Crystal  Symmetry  Method  Formation energy [eV atom⁻¹]
La10Ga5Cl4  I4/mcm  r²SCAN+rVV10  -1.26